Compound	Symmetry	Case	Theory	Remark	Result
CoInGa$_2$O$_6$	C2/c	-	r2SCAN+U shifted to the HSE06 gap	-	refractive index n (λ → ∞) 2.00; high-frequency relative permittivity 4.02; optical constant n at 589 nm 2.08; birefringence in the long-wavelength limit 0.202; optical anisotropy Δn (589 nm) 0.259; Abbe number 14
NbTe$_3$	P2$_1$/m	-	r2SCAN+D3(BJ)	-	d$_{avg}$ (Te site to first-shell neighbours) 2.962 Å
CuGa$_3$As$_2$Se$_2$	P$\bar{4}$m2	arsenic vacancy defect ($\mathrm{Vac_{As}}$), in the growth that favours it most	r2SCAN with HSE06 band edges	further charges may be stable	formation energy at the VBM for charge state +1 2.47 eV; formation energy at the VBM for charge state -1 3.28 eV; formation energy at the VBM for charge state -2 4.50 eV; formation energy at the VBM for charge state -3 5.70 eV
V6O11	P-1	-	r2SCAN+U and HSE06	-	wavenumber of the most intense infrared band 615 cm⁻¹; intensity of the strongest infrared line 1491 km/mol; sum of infrared (IR) band intensities 21826 km/mol; highest longitudinal-optic (LO) polar mode frequency 827 cm⁻¹
SrAg$_2$SbCl$_8$	P2/m	-	r2SCAN+rVV10	-	formation energy per atom -1.30 eV per atom
Cs$_3$AuHF	P2$_1$/m	-	r2SCAN+rVV10	-	effective electron mass in the b direction 0.36 m₀; electron effective mass perpendicular to the ab plane 0.84 m₀; electron mass parallel to the a-axis 1.0 m₀
Ca5Ag2Bi	I4/mcm	-	DFT-r2SCAN	-	Ca 3d partial density of states at the Fermi level per eV per Ca atom 0.46; Ag 4d partial density of states at the Fermi level per eV per Ag atom 0.022; Bi 6s partial density of states at the Fermi level per eV per Bi atom 0.009; Bi 6p partial density of states at the Fermi level per eV per Bi atom 0.13
BaGaSi$_5$	Pnma	-	DFT-r2SCAN	-	bulk elastic modulus 75 GPa